Calculated properties

Formula & Symmetry & Method & Remark & Result \\
\hline
orthorhombic scandium(III) fluoride & No. 62 & r²SCAN+rVV10 & - & magnetic moment per formula unit 0.00 μB \\
hexagonal NiPd & No. 187 & r2SCAN & - & total spin moment 1.11 μB per formula unit \\
tetragonal PbVO3 & - & r²SCAN+rVV10 & - & net moment 0.00 μB per formula unit \\
monoclinic Na4AuTlSn3 & No. 9 & PBE & - & net moment per formula unit 0.00 μB \\
trigonal LaYMn2O6 & No. 164 & HSE06 & another spin order may be lower & net moment per formula unit 8.0 μB \\
tetragonal Fe2Co3Ni3 & No. 99 & PBEsol & another spin order may be lower & total spin moment 11.68 μB per formula unit \\
monoclinic TiV2O7 & No. 9 & r²SCAN+U+rVV10 & - & total magnetic moment per formula unit 0.00 μB \\
triclinic FeP3N6 & No. 2 & r²SCAN+rVV10 & - & magnetic moment per formula unit 0.00 μB \\
monoclinic MgBeAlB13 & No. 12 & r2SCAN & - & magnetic moment 0.00 μB per formula unit \\
hexagonal PbSn3 & No. 187 & PBEsol & - & net moment per formula unit 0.00 μB \\
tetragonal CeAu6Si2 & No. 123 & r2SCAN & another spin order may be lower & total spin moment 0.91 μB per formula unit \\
Hf3CuZn3 & Imm2 & r2SCAN & - & total magnetic moment 0.45 μB per formula unit \\
triclinic PtZr7O16 & No. 1 & r2SCAN & - & magnetic moment per formula unit 2.00 μB \\
tetragonal Co3SiAl2 & No. 123 & PBEsol & - & net moment 1.12 μB per formula unit \\
orthorhombic Ce2Ru5Si4 & No. 69 & r2SCAN & - & net moment 1.74 μB/formula unit \\
rhombohedral FeRhF6 & No. 148 & r²SCAN-L & - & total spin moment 5.00 μB/formula unit \\